Simulation summary

PBEsol+DMFT gives Ru5CoAl4 (space group #123) a γ of 43.49 mJ/(mol K²). DFT (r2SCAN) gives Ag6SnF12 (space group R-3) an isochoric heat capacity CV at T = 50 K of 163 J/(mol K), an isochoric heat capacity CV at T = 100 K of 291 J/(mol K), an isochoric heat capacity CV at T = 200 K of 395 J/(mol K), an isochoric heat capacity CV at T = 298 K of 431 J/(mol K), an isochoric heat capacity CV at T = 600 K of 462 J/(mol K) and an isochoric heat capacity CV at T = 1000 K of 469 J/(mol K).